GGA-PBEsol gives Ag2HgGeSe4 [I-42m] a volume of the conventional unit cell of 413.5 Å³, a number of atoms in the cell of 16 and a volume per atom of 25.84 Å³. PBE+D3(BJ) gives AuSbPCl [P3m1] a cell volume of 191.4 Å³ and a number of formula units Z of 2. PET-OMat-S (machine-learned potential) gives Co2Au10InSn3 [Cm] a volume of the unit cell (32 atoms) of 596.9 Å³. Stillinger-Weber (force field) gives Cd4ZnSeTe4 [R3m] a cell volume V (hexagonal axes) of 944.2 Å³ and a number of atoms in the cell of 30.